Calculated properties

We ran r2SCAN+rVV10 with HSE06 band edges on the orthorhombic Te₂SO₇(010)/tetragonal CdZnTe₂(001) [zincblende (100)] interface and found that its valence band offset ΔEv (positive if lower in CdZnTe₂) is -4.36 eV and its conduction band offset ΔEc (positive if lower in CdZnTe₂) is -1.07 eV.

We ran r2SCAN+rVV10 with HSE06 band edges on the rhombohedral GeTe(112̄0)/chalcopyrite CuBS₂(101) interface and found that its valence band offset ΔEv (positive if lower in CuBS₂) is 0.86 eV and its conduction band offset ΔEc (positive if lower in CuBS₂) is -1.17 eV.

When Fm-3m CaS(100) on P41212 MgAs4(101) is calculated with r2SCAN+rVV10 with HSE06 band edges, the valence band offset ΔEv (positive if lower in MgAs₄) is -1.73 eV and the conduction band offset ΔEc (positive if lower in MgAs₄) is 0.259 eV.

When the cubic CaO(100)/rhombohedral RbTmO₂(0001) interface is calculated with r2SCAN+rVV10 with HSE06 band edges (remark: 4f levels left out), the valence band offset ΔEv (positive if lower in RbTmO₂) is -3.01 eV and the conduction band offset ΔEc (positive if lower in RbTmO₂) is -2.82 eV.